According to r2SCAN's bands fitted to HSE06's (with spin-orbit coupling), the copper scandium telluride CuScTe₂ (P3m1, trigonal) (temperature: 900, bands: hse06, carriers: electrons, doping: 19) has an Eg used (HSE06+SOC) of 0.62 eV.
At the r2SCAN's bands fitted to HSE06's (with spin-orbit coupling) level, ordered ZnSiAs₀.₅P₁.₅ (C2, monoclinic) shows an Eg used (HSE06+SOC) of 1.88 eV.
At the r2SCAN's bands fitted to HSE06's (with spin-orbit coupling) level, RbTlIn2Se4 (P4/nbm) (temperature: 600, bands: hse06, carriers: electrons, doping: 19) shows an Eg used (HSE06+SOC) of 2.07 eV.
At the r2SCAN's bands fitted to HSE06's (with spin-orbit coupling) level, ordered NaIn₀.₅Al₀.₅Sn₂ (P2₁, monoclinic) (temperature: 900, bands: hse06, carriers: electrons, doping: 19) shows an Eg used (HSE06+SOC) of 0.59 eV.
At the r2SCAN's bands fitted to HSE06's (with spin-orbit coupling) level, the scandium indium selenide ScInSe₂ (R3̄m, rhombohedral) shows an Eg used (HSE06+SOC) of 0.44 eV.
At the r2SCAN's bands fitted to HSE06's (with spin-orbit coupling) level, ordered GeSe₀.₇₅S₀.₂₅ (R3m, rhombohedral) (temperature: 600, bands: hse06, carriers: holes, doping: 19) shows an Eg used (HSE06+SOC) of 0.27 eV.
At the r2SCAN's bands fitted to HSE06's (with spin-orbit coupling) level, the cesium bismuth sulfide CsBi₅S₈ (C2/m, monoclinic) shows an Eg used (HSE06+SOC) of 1.10 eV.
According to r2SCAN's bands fitted to HSE06's (with spin-orbit coupling), ordered RbNaSnSbBr₀.₅Cl₀.₅ (P3̄m1, trigonal) has an Eg used (HSE06+SOC) of 1.44 eV.